Simulation summary

compound & symmetry & system & method & heat of solution of Cu [eV] & heat of solution of Cu at saturation [eV] & change of volume by one atom of Cu [Å³] & excess of the heat at saturation over that from the element [eV] \\
\hline
SrZr4C3N2 & R-3m & dilute Cu solute & r2SCAN & 2.43 & 2.58 & 10.9 & 0.15 \\